First-principles data

Task: estimate the DFT (PBEsol) result for orthorhombic Nb1 W2 [Cmcm, #63].
Answer: cell volume 194.5 Å³ and number of atoms in the cell 12

Q: What does HSE06 hybrid DFT give for rhombohedral N3 V1 W2 [R32, #155]?
A: The cell volume V (hexagonal axes, 18 atoms) is 170.7 Å³.

Task: estimate the r2SCAN meta-GGA result for monoclinic Ge1 Ni2 Si1 Ti2 [P2_1/m, #11].
Answer: volume of the unit cell 160.2 Å³ and number of atoms in the cell 12

Q: What does WC give for cubic Co7 Fe1 [Fm-3m, #225]?
A: The volume of the unit cell (Z = 4) is 341.2 Å³.

Task: estimate the DFT (PBEsol) result for cubic rubidium silver bismuth chloride (Rb2AgBiCl6) [Fm-3m, #225].
Answer: unit-cell volume (Z = 4) 1198 Å³

Task: estimate the r2SCAN meta-GGA result for cubic C2 Pb1 Sc6 Tl1 [Fm-3m, #225].
Answer: unit-cell volume 751.6 Å³, number of formula units Z 4 and volume per atom 18.79 Å³

Q: What does r2SCAN meta-GGA give for rhombohedral Gd1 K1 Se2 [R-3m, #166]?
A: The unit-cell volume (hexagonal axes, Z = 3) is 356.0 Å³.

Task: estimate the PET-OMat-S (machine-learned potential) result for cubic Pt1 Tl4 [Im-3m, #229].
Answer: unit cell volume (10 atoms) 306.7 Å³ and volume per atom 30.67 Å³

Q: What does DFT (PBE) give for trigonal Ba1 O9 Sr2 Ti3 [P-3m1, #164]?
A: The unit-cell volume is 188.1 Å³, the number of atoms in the cell is 15 and the volume per atom is 12.54 Å³.

Task: estimate the r2SCAN meta-GGA result for hexagonal O5 Sr3 Ta1 [P6_3/m, #176].
Answer: volume of the unit cell (Z = 6) 880.7 Å³

Q: What does r²SCAN+rVV10 give for VFe3Ni4 [Fmmm]?
A: The conventional cell volume is 715.5 Å³, the number of formula units Z is 8 and the volume per atom is 11.18 Å³.

Task: estimate the r²SCAN+rVV10 result for 6H-cadmium(II) iodide [P3m1, #156].
Answer: unit cell volume 323.1 Å³ and number of formula units Z 3

Task: estimate the r²SCAN+rVV10 result for monoclinic Ba3 Sb4 Sc2 [C2/m, #12].
Answer: unit cell volume 669.6 Å³ and number of atoms in the cell 18

Q: What does optB88-vdW give for rhombohedral I4 Pb1 Sn1 [R-3m, #166]?
A: The cell volume V (hexagonal axes) is 788.0 Å³, the number of formula units Z is 3 and the volume per atom is 43.78 Å³.

Task: estimate the SevenNet-0 (machine-learned potential) result for monoclinic Co3 Cu2 Ni1 [C2/m, #12].
Answer: volume of the unit cell 135.4 Å³ and number of atoms in the cell 12

Q: What does r2SCAN meta-GGA give for orthorhombic Mg6 Si1 Sn2 [Immm, #71]?
A: The unit cell volume (Z = 2) is 435.6 Å³.

Task: estimate the DFT (PBEsol) result for CaC2-type yttrium dicarbide.
Answer: unit cell volume (Z = 2) 80.77 Å³ and volume per atom 13.46 Å³

Task: estimate the rMS-RPBEl result for lonsdaleite silicon.
Answer: cell volume V 81.61 Å³ and number of atoms in the cell 4

Q: What does vdW-DF3-opt2 give for cementite (iron carbide) [Pnma, #62]?
A: The unit-cell volume is 147.5 Å³ and the number of formula units Z is 4.

Q: What does r²SCAN+rVV10 give for tetragonal Ba1 F4 Sr1 [P4mm, #99]?
A: The conventional cell volume is 97.56 Å³ and the number of formula units Z is 1.

Q: What does r2SCAN meta-GGA give for triclinic C16 Ir1 Nb8 Ta7 [P-1, #2]?
A: The unit cell volume is 357.4 Å³, the number of formula units Z is 1 and the volume per atom is 11.17 Å³.

Q: What does DFT (PBEsol) give for tetragonal Cu1 Ru2 Ti1 [P4/mmm, #123]?
A: The unit-cell volume (4 atoms) is 53.33 Å³ and the volume per atom is 13.33 Å³.

Task: estimate the DFT (PBEsol) result for trigonal Ba1 O9 Sr2 Zr3 [P-3m1, #164].
Answer: unit cell volume 213.4 Å³ and number of formula units Z 1

Q: What does DFT (PBEsol) give for Ba3Zn6Al3SiGe2 [C2]?
A: The cell volume (30 atoms) is 627.9 Å³.